First-principles data

Compound, Space group, Theory, Result
HgSiF6, R-3, LDA, "unit-cell volume (hexagonal axes, Z = 3) 275.2 Å³"
Na2MgSiSe4, #121, N12, unit-cell volume 363.3 Å³; number of atoms in the cell 16
La3ZnAlS7, #173, r2SCAN, unit-cell volume 559.4 Å³; number of formula units Z 2
NaInSe2, #166, HSE06, unit-cell volume (hexagonal axes) 289.6 Å³; number of atoms in the cell 12
ordered Sn0.5Ge0.5S, #186, r2SCAN+rVV10, unit-cell volume 188.9 Å³; number of atoms in the cell 8
Hg3MgSeTe3, #25, HSE06, unit-cell volume 267.5 Å³; number of formula units Z 1
rock-salt SiC, Fm-3m, LDA, unit-cell volume 64.78 Å³; number of atoms in the cell 8; volume per atom 8.097 Å³
Al3Ge, Fm-3m, SCAN+rVV10, unit-cell volume 268.6 Å³; number of formula units Z 4; volume per atom 16.79 Å³